Simulation summary

Q: What does r2SCAN+rVV10 give for orthorhombic CuF2H2MgO2 (Fdd2)?
A: The volume of the conventional unit cell is 549.1 Å³ and the number of atoms in the cell is 64.

Task: estimate the hybrid DFT (HSE06) result for cubic Bi3LiO12Sr4 (Im-3m).
Answer: volume of the conventional unit cell (Z = 2) 578.1 Å³

Task: estimate the DFT (PBEsol) result for FeNi4Al3 (Cmmm) (remark: not the ground state).
Answer: volume of the conventional unit cell (Z = 2) 184.4 Å³ and volume per atom 11.53 Å³

Task: estimate the PET-OMat-S+D3(BJ) (machine-learned potential) result for In2Se2BrI (Cm).
Answer: volume of the conventional unit cell (12 atoms) 388.1 Å³ and volume per atom 32.34 Å³

Task: estimate the HSE06+D3 result for trigonal AlS2TeY (P-3m1).
Answer: volume of the conventional unit cell 263.1 Å³ and number of atoms in the cell 10

Q: What does optB86b-vdW give for monoclinic palladium(II) sulfite (P2_1/m)?
A: The volume of the conventional unit cell is 144.2 Å³ and the number of atoms in the cell is 10.

Task: estimate the DFT (r2SCAN) result for tetragonal CsHSe (P4/nmm).
Answer: volume of the conventional unit cell (Z = 2) 177.8 Å³

Q: What does DFT (r2SCAN) give for monoclinic B2Cs2KO6Sc (P2_1)?
A: The volume of the conventional unit cell (Z = 2) is 439.7 Å³.

Task: estimate the r2SCAN+rVV10 result for orthorhombic Ni3W (Pmmn).
Answer: volume of the conventional unit cell 91.76 Å³ and number of formula units Z 2

Task: estimate the DFT (r2SCAN) result for AgF (I-4m2).
Answer: volume of the conventional unit cell 58.84 Å³ and number of atoms in the cell 4

Task: estimate the DFT (r2SCAN) result for orthorhombic BiGaHfNi2Ti (Fdd2).
Answer: volume of the conventional unit cell (Z = 8) 839.6 Å³

Q: What does r2SCANh give for tetragonal Al16C8S7Te (I-4)?
A: The volume of the conventional unit cell is 996.5 Å³ and the number of formula units Z is 2.

Task: estimate the DFT (r2SCAN) result for Ga3Ge2 (P4/mbm) (remark: doubtful).
Answer: volume of the conventional unit cell 194.0 Å³ and number of atoms in the cell 10

Task: estimate the vdW-DF2 result for trigonal MoS3TeZr (P3m1).
Answer: volume of the conventional unit cell (Z = 1) 150.1 Å³

Task: estimate the PET-OMat-S (machine-learned potential) result for RuCoNi3Al5 (Amm2).
Answer: volume of the conventional unit cell (20 atoms) 245.8 Å³

Task: estimate the DFT (PBEsol) result for CuAl2-type NiTa2.
Answer: volume of the conventional unit cell (12 atoms) 182.5 Å³ and volume per atom 15.21 Å³

Task: estimate the SevenNet-0 (machine-learned potential) result for ZrNbTiGe2 (Cmmm).
Answer: volume of the conventional unit cell 357.3 Å³ and number of formula units Z 4

Q: What does PET-OMat-S (machine-learned potential) give for Heusler InNi2Sc?
A: The volume of the conventional unit cell (16 atoms) is 246.6 Å³ and the volume per atom is 15.41 Å³.

Task: estimate the DFT (r2SCAN) result for orthorhombic O3SrZn2 (Immm).
Answer: volume of the conventional unit cell (12 atoms) 148.0 Å³ and volume per atom 12.33 Å³

Q: What does DFT (r2SCAN) give for hexagonal BeCaGe (P-6m2)?
A: The volume of the conventional unit cell is 58.44 Å³ and the number of formula units Z is 1.

Task: estimate the DFT (PBEsol) result for CsInBr3 (Imm2).
Answer: volume of the conventional unit cell (20 atoms) 865.0 Å³

Q: What does DFT (r2SCAN) give for monoclinic CoGaY2 (P2_1/m)?
A: The volume of the conventional unit cell (Z = 2) is 178.2 Å³.

Q: What does DFT (r2SCAN) give for triclinic As2CaS6Si (P1)?
A: The volume of the conventional unit cell is 2060 Å³ and the number of atoms in the cell is 80.

Q: What does DFT (LDA) give for NiAs-type NiTe (P63/mmc)?
A: The volume of the conventional unit cell (Z = 2) is 70.12 Å³.